According to MACE-MPA-0 (machine-learned potential), tetragonal Ba5Sb2OS (No. 123) has an incompressibility of 32 GPa.
According to r2SCAN, monoclinic lanthanum ultraphosphate (No. 14) (evaluated at temperature T = 300 K) has a median group velocity of heat-carrying phonons of 2.3 km/s.